DFT results

Within r2SCAN, Sn3RuLa5 (P6_3/mcm, no. 193) is found to have a reflectance at 450 nm of 50 %, a reflectance at 550 nm of 49 %, a reflectance at 633 nm of 49 % and a reflectance at 650 nm of 49 %.
Within r2SCAN, SrMgPtGe2 (I-4m2) is found to have a mean atomic volume of 20.5 Å3/atom.
Within r2SCAN, CrAlPtO6 (P4_2nm, no. 102) is found to have an rms atomic displacement of platinum per Cartesian direction at 0 K of 0.023 Å, an rms atomic displacement of aluminum per Cartesian direction at 0 K of 0.043 Å, an rms atomic displacement of chromium per Cartesian direction at 0 K of 0.035 Å and an rms atomic displacement of oxygen per Cartesian direction at 0 K of 0.049 Å.
Within revTPSS, YHBrI (P6_3mc, no. 186) (under uniaxial strain of +2% in the [0001] direction, other dimensions fixed) is found to have a calculated energy band gap of 3.39 eV.